First-principles data

Ag2PtSc3 (space group P4/mmm)
functional: r2SCAN
⟨V_Bader⟩(Sc): 11.4 Å³
⟨V_Bader⟩(Pt): 27.4 Å³
⟨V_Bader⟩(Ag): 26.7 Å³

Sc2CaTe3 (space group P-3m1)
functional: r2SCAN+rVV10
net magnetic moment μ: 0.00 μ_B/atom

B6PBi3Sb2 (space group P3m1)
functional: PBEsol
bulk modulus: 98 GPa

Zn2Be4SeS5 (space group Cm), carriers: electrons
functional: HSE06 with spin-orbit coupling where it matters, at 300 K
density of states effective mass for electrons m_de with the HSE06 hybrid functional: 0.83 m₀